r2SCAN run on Y2Sc3Ir2 [C2/m] finished: bulk resistivity times mean free path along the axis where the product is largest = 46.6 ×10⁻¹⁶ Ω m²
r2SCAN run on tetragonal Fe8Ni intermetallic [I4/mmm] finished: bulk resistivity times mean free path along the axis where the product is largest = 11.6 ×10⁻¹⁶ Ω m², degree of spin polarization of the current = 62 %